Calculated properties

r2SCAN+U gives γ-LiFeO2 (I41/amd) a crystal density of 4.40 g/cc and an energy above the convex hull of competing phases of -66 meV per atom. Experiment gives LiFeO2 (cubic, Fm-3m) a density of 4.368 g/cm³ (single crystal).

r2SCAN+rVV10 predicts that NaBaP (No. 216) has a crystal density of 3.27 g/cc and an E_coh of 3.23 eV/atom.

DFT-r2SCAN predicts that chalcopyrite ZnGeP₂ has a crystal density of 4.17 g/cc, an energy above the convex hull of competing phases of -42 meV per atom and an E_coh of 3.32 eV/atom. As measured, it has a density of 4.17 g/cm³ (chalcopyrite).

DFT-r2SCAN predicts that AgHg₃Te₃I (No. 8) has a crystal density of 7.07 g/cc, an energy above the convex hull of competing phases of 31 meV per atom and an E_coh of 1.74 eV/atom.

r2SCAN+rVV10 gives NaNbO3 (R3c) a crystal density of 4.60 g/cc, an energy above the convex hull of competing phases of -51 meV per atom and an E_coh of 6.07 eV/atom. Experimentally, NaNbO3 (orthorhombic, Pbcm) has a density of 4.55 g/cm³.

DFT-r2SCAN predicts that Li₂LaCuAs₂ (No. 156) has a crystal density of 5.57 g/cc, an energy above the convex hull of competing phases of -22 meV per atom and an E_coh of 3.82 eV/atom.

r2SCAN+U gives LiAlCr4O8 (F-43m) a crystal density of 4.46 g/cc and an energy above the convex hull of competing phases of -3 meV per atom.

DFT-r2SCAN gives 1T-TaS₂ (No. 164) a crystal density of 6.64 g/cc, an energy above the convex hull of competing phases of 23 meV per atom, an E_coh of 5.80 eV/atom and a density of states at the Fermi level of 0.51 per eV per atom. When it is measured, the density is 7.16 g/cm³ (1s, x-ray). When TaS2 (phase not stated) is measured, the cohesive energy is 5.87 eV per atom.

DFT-PBE gives IrPt₈B (No. 162) a crystal density of 19.67 g/cc, an energy above the convex hull of competing phases of 73 meV per atom, an E_coh of 5.79 eV/atom and a density of states at the Fermi level of 1.26 per eV per atom.

DFT-r2SCAN predicts that Ta2NiH2 (I4/mmm) has a crystal density of 13.68 g/cc, an E_coh of 5.20 eV/atom and a density of states at the Fermi level of 0.46 per eV per atom.

DFT-PBE gives K2NaAlSb2 (Ibam) a crystal density of 3.09 g/cc, an energy above the convex hull of competing phases of -51 meV per atom and an E_coh of 2.42 eV/atom.

r2SCAN+rVV10 gives InTeF₇ (No. 2) a crystal density of 4.56 g/cc, an energy above the convex hull of competing phases of 67 meV per atom and an E_coh of 3.72 eV/atom.

r2SCAN+rVV10 gives KHg₂(SO₃)Cl₃ (No. 36) a crystal density of 4.93 g/cc, an energy above the convex hull of competing phases of 55 meV per atom and an E_coh of 3.07 eV/atom.

DFT-r2SCAN gives Hf₂TcCu (No. 225) a crystal density of 12.68 g/cc, an energy above the convex hull of competing phases of 37 meV per atom, an E_coh of 6.11 eV/atom and a density of states at the Fermi level of 0.63 per eV per atom.

DFT-PBEsol predicts that Tl₃Au₄Te₃ (No. 2) has a crystal density of 10.69 g/cc and a density of states at the Fermi level of 0.20 per eV per atom.

DFT-PBE gives Cs₂BaTe₂ (No. 36) a crystal density of 3.81 g/cc, an energy above the convex hull of competing phases of 77 meV per atom and an E_coh of 2.90 eV/atom.